According to r2SCAN+rVV10 shifted to the HSE06 gap, OsBr₂Cl₂ (Cmmm, no. 65) has a refractive index for 589 nm light polarised parallel to the a-axis of 2.93, a refractive index along the b axis at 589 nm of 2.57 and a refractive index n_c at 589 nm of 2.85.

According to r2SCAN+U shifted to the HSE06 gap, Li2CeUF8 (I-4) has a n(E ⊥ c) at 589 nm of 1.58 and a refractive index n_c at 589 nm of 1.66.

According to r2SCAN shifted to the HSE06 gap, NaCr₃Se₃ (P6₃/m, no. 176) has a n(E ⊥ c) at 589 nm of 2.99 and a refractive index n_c at 589 nm of 2.55.

According to r2SCAN+rVV10 shifted to the HSE06 gap, RbPb₂PuBr₈ (P2/m, no. 10) has a RI at 589 nm (25° from the c axis) of 1.84, an index of refraction at 589 nm along a principal axis tilted 26° from a of 1.89 and a refractive index along the b axis at 589 nm of 1.89.

At the r2SCAN+rVV10 shifted to the HSE06 gap level, RbNaCeCl₆ (P3̄1c, no. 163) shows a n(E ⊥ c) at 589 nm of 1.75 and a refractive index n_c at 589 nm of 1.74.

According to r2SCAN+U shifted to the HSE06 gap, KNa₂BaFeTi₃Si₄O₁₈ (P1, no. 1) has a refractive index along the b axis at 589 nm of 1.80, a RI at 589 nm (25° from the c axis) of 1.85 and an index of refraction at 589 nm along a principal axis tilted 10° from a of 1.89.

At the r2SCAN+U shifted to the HSE06 gap level, Li3Fe2RhO6 (C2/m) shows a refractive index n for 589 nm light polarised normal to (001) of 2.12, a refractive index for 589 nm light polarised parallel to the a-axis of 2.50 and a refractive index along the b axis at 589 nm of 2.50.

At the r2SCAN+U+rVV10 shifted to the HSE06 gap level, KPbCoBr₅ (C2/c, no. 15) shows a refractive index (589 nm, nearly ⊥ bc plane) of 1.93, a refractive index along the b axis at 589 nm of 1.96 and a RI at 589 nm (6° from the c axis) of 1.97.

At the r2SCAN+U shifted to the HSE06 gap level, RbSrCrO₄ (P2₁/m, no. 11) shows an index of refraction at 589 nm almost perpendicular to the ab-plane of 1.79, a refractive index along the b axis at 589 nm of 1.79 and an index of refraction at 589 nm along a principal axis tilted 7° from a of 1.83.

According to r2SCAN shifted to the HSE06 gap, RbDy(SO4)2 (Pnna) has a refractive index for 589 nm light polarised parallel to the a-axis of 1.65, a refractive index along the b axis at 589 nm of 1.62 and a refractive index n_c at 589 nm of 1.67.

At the r2SCAN+rVV10 shifted to the HSE06 gap level, Ba₂Ca₃Bi₄ (P2₁/c, no. 14) shows an index of refraction at 589 nm along a principal axis tilted 27° from a of 3.23, a RI at 589 nm (46° from the c axis) of 3.74 and a refractive index along the b axis at 589 nm of 3.89.

According to r2SCAN+rVV10 shifted to the HSE06 gap, Sr₅As₃H (P6₃/mcm, no. 193) has a n(E ⊥ c) at 589 nm of 3.39 and a refractive index n_c at 589 nm of 3.12.

At the r2SCAN shifted to the HSE06 gap level, Ba₅Ir₂O₉ (P321, no. 150) shows a n(E ⊥ c) at 589 nm of 2.06 and a refractive index n_c at 589 nm of 2.90.

According to r2SCAN+rVV10 shifted to the HSE06 gap, ordered SiTe₁.₅S₀.₅ (Cm, no. 8) has an index of refraction at 589 nm almost perpendicular to the ab-plane of 2.56, an index of refraction at 589 nm along a principal axis tilted 9° from a of 2.94 and a refractive index along the b axis at 589 nm of 3.12.

According to r2SCAN+rVV10 shifted to the HSE06 gap, Sr8Ge3N4 (Cc) has a refractive index (589 nm, nearly ⊥ bc plane) of 3.52, a refractive index along the b axis at 589 nm of 3.77 and a RI at 589 nm (6° from the c axis) of 3.71.

At the r2SCAN+U shifted to the HSE06 gap level, Cs₃Cd₂MnF₉ (P3̄m1, no. 164) shows a n(E ⊥ c) at 589 nm of 1.60 and a refractive index n_c at 589 nm of 1.59.

According to r2SCAN+rVV10 shifted to the HSE06 gap, CsAsCl₄ (P2₁, no. 4) has a RI at 589 nm (24° from the c axis) of 1.79, a refractive index along the b axis at 589 nm of 1.89 and an index of refraction at 589 nm along a principal axis tilted 34° from a of 2.04.

According to r2SCAN+rVV10 shifted to the HSE06 gap, C8H16Ag2N8Pt (P-1) has a RI at 589 nm (34° from the c axis) of 1.75, a refractive index at 589 nm for light polarized at 31° to b of 1.81 and an index of refraction at 589 nm along a principal axis tilted 13° from a of 1.98.

According to r2SCAN+rVV10 shifted to the HSE06 gap, GeAsTe3 (P-31m) has a n(E ⊥ c) at 589 nm of 5.14 and a refractive index n_c at 589 nm of 4.86.

According to r2SCAN shifted to the HSE06 gap, SrDy₂CuO₅ (Pnma, no. 62) has a refractive index for 589 nm light polarised parallel to the a-axis of 2.06, a refractive index along the b axis at 589 nm of 2.04 and a refractive index n_c at 589 nm of 1.95.

According to r2SCAN+rVV10 shifted to the HSE06 gap, C₁₄H₂₈N₂O₄ (P1̄, no. 2) has a RI at 589 nm (28° from the c axis) of 1.53, an index of refraction at 589 nm along a principal axis tilted 14° from a of 1.64 and a refractive index at 589 nm for light polarized at 35° to b of 1.94.

At the r2SCAN shifted to the HSE06 gap level, CsNd(SeO₃)₂ (C2/c, no. 15) shows a RI at 589 nm (30° from the c axis) of 1.77, an index of refraction at 589 nm along a principal axis tilted 49° from a of 1.87 and a refractive index along the b axis at 589 nm of 1.88.

According to r2SCAN+rVV10 shifted to the HSE06 gap, C₂₀H₁₆Br₂CuN₈S₂ (P1̄, no. 2) has an index of refraction at 589 nm along a principal axis tilted 9° from a of 1.64, a RI at 589 nm (39° from the c axis) of 2.00 and a refractive index at 589 nm for light polarized at 58° to b of 2.13.

According to r2SCAN shifted to the HSE06 gap, Na2ZrGeO5 (P21/c) has a refractive index (589 nm, nearly ⊥ bc plane) of 1.79, a RI at 589 nm (4° from the c axis) of 1.80 and a refractive index along the b axis at 589 nm of 1.82.

According to r2SCAN shifted to the HSE06 gap, Ba2In2O5 (P4/mmm) has a n(E ⊥ c) at 589 nm of 2.20 and a refractive index n_c at 589 nm of 2.06.

At the r2SCAN+rVV10 shifted to the HSE06 gap level, PuHCl₄ (P1̄, no. 2) shows an index of refraction at 589 nm along a principal axis tilted 50° from a of 1.77, a refractive index at 589 nm for light polarized at 54° to b of 1.79 and a refractive index at 589 nm for light polarized at 45° to b of 1.84.

At the r2SCAN shifted to the HSE06 gap level, Er₂OS₂ (P2₁/c, no. 14) shows an index of refraction at 589 nm along a principal axis tilted 47° from a of 2.41, a RI at 589 nm (38° from the c axis) of 2.49 and a refractive index along the b axis at 589 nm of 2.49.

According to r2SCAN shifted to the HSE06 gap, Li2NpN2 (P-3m1) has a n(E ⊥ c) at 589 nm of 3.45 and a refractive index n_c at 589 nm of 2.34.

At the r2SCAN shifted to the HSE06 gap level, KNa₂P₃O₉ (P1̄, no. 2) shows a RI at 589 nm (39° from the c axis) of 1.54, an index of refraction at 589 nm along a principal axis tilted 54° from a of 1.54 and an index of refraction at 589 nm along a principal axis tilted 38° from a of 1.56.

According to r2SCAN+U shifted to the HSE06 gap, Li₃VSiO₄(CO₃) (P2₁/m, no. 11) has an index of refraction at 589 nm along a principal axis tilted 39° from a of 1.67, a refractive index at 589 nm for light polarized at 3° to b of 1.68 and a RI at 589 nm (34° from the c axis) of 1.75.

At the r2SCAN shifted to the HSE06 gap level, K₃InNp₂O₉ (P3̄m1, no. 164) shows a n(E ⊥ c) at 589 nm of 2.18 and a refractive index n_c at 589 nm of 2.19.

At the r2SCAN+rVV10 shifted to the HSE06 gap level, PbSnI4 (C2/m) shows a refractive index along a* (λ = 589 nm) of 2.74, a refractive index n_c at 589 nm of 2.82 and a refractive index along the b axis at 589 nm of 2.82.